{"formula": "CaLaPd2", "sg": "Amm2", "xc": "r2SCAN", "remark": "metallic, and in good metals electrons carry most of the heat", "B/G ratio": 2.67, "longitudinal speed of sound [km/s]": 3.72, "shear sound velocity [km/s]": 1.86, "mean sound speed [km/s]": 2.08, "Debye temperature TD [K]": 214, "κL,min [W/(m K)]": 0.49}
{"formula": "InPd15Sc4", "sg": "P4/mmm, tetragonal", "xc": "r2SCAN", "per-atom electron population of the occupied Sc(3d) states": 1.7, "EF-referenced center of mass of the occupied Sc 3d partial DOS [eV]": -2.56, "per-atom electron population of the occupied Pd(4d) states": 9.3, "EF-referenced center of mass of the occupied Pd 4d partial DOS [eV]": -2.67, "per-atom electron population of the occupied In(5s) states": 1.2, "EF-referenced center of mass of the occupied In 5s partial DOS [eV]": -5.59}
{"formula": "Ba2SrTe3", "sg": "Immm, orthorhombic", "xc": "r2SCAN shifted to the HSE06 gap with spin–orbit coupling", "calculated onset–gap separation (E_onset − E_gap) [eV]": 0.48, "direct optical absorption onset E_onset at 10 μm⁻¹ [eV]": 3.06, "absorption coefficient at 589 nm from direct transitions [per μm]": 0.00, "ideal PCE at 0.5 μm absorber thickness (direct transitions only) [%]": 8.8}
{"formula": "TiSi/Ge(100) contact", "xc": "r2SCAN with HSE06 band edges", "electron injection barrier [eV]": 0.50, "hole injection barrier [eV]": 0.15}